{"formula": "Ni2O8Pt3", "sg": "C2/m", "xc": "r²SCAN+U", "valence-band hole effective mass at an angle of 3° to the reciprocal axis c* [m₀]": 1.1, "effective mass of holes at 3° to the a-axis [m₀]": 2.5, "effective hole mass parallel to b [m₀]": 2.6}
{"formula": "Al2Ge2O8Sr", "sg": "C2/c", "xc": "r²SCAN", "[10−1] hole mass [m₀]": 4.3, "effective hole mass parallel to b [m₀]": 15, "m_h* at 25° from [101] [m₀]": 21}
{"formula": "CrLiO4Rb", "sg": "P63", "xc": "r²SCAN", "hole effective mass in the ab plane [m₀]": 19, "hole eff. mass (c direction) [m₀]": 3.0}
{"formula": "P3ScSr3", "sg": "Pnma", "xc": "r²SCAN+rVV10", "effective hole mass parallel to b [m₀]": 2.0, "hole eff. mass (c direction) [m₀]": 2.6, "a-axis hole mass m_h,a [m₀]": 6.8}
{"formula": "CdMgSeTe", "sg": "I212121", "xc": "r²SCAN+rVV10", "effective hole mass parallel to b [m₀]": 0.61, "a-axis hole mass m_h,a [m₀]": 0.64, "hole eff. mass (c direction) [m₀]": 1.1}
{"formula": "NaAg3Cl4", "sg": "I-42m", "xc": "r²SCAN+rVV10", "hole effective mass in the ab plane [m₀]": 1.4, "hole eff. mass (c direction) [m₀]": 2.9}
{"formula": "Cu2AmO2(PO4)2", "sg": "C2/m", "xc": "r²SCAN", "hole eff. mass (c direction) [m₀]": 1.5, "effective hole mass parallel to b [m₀]": 2.1}
{"formula": "Li2La3CmSb2O12", "sg": "P1", "xc": "r²SCAN", "effective mass of holes at 19° to the ac-plane normal [m₀]": 6.9, "m_h* at 20° from [10−1] [m₀]": 28, "m_h* at 12° from [101] [m₀]": 31}